First-principles data

## Ca3Pd4Ge4 (Immm)
r2SCAN meta-GGA results
Cv (T = 50 K): 100 J/(mol K)
Cv (T = 100 K): 195 J/(mol K)
Cv (T = 200 K): 250 J/(mol K)
Cv (T = 298 K): 263 J/(mol K)
Cv (T = 600 K): 272 J/(mol K)
Cv (T = 1000 K): 273 J/(mol K)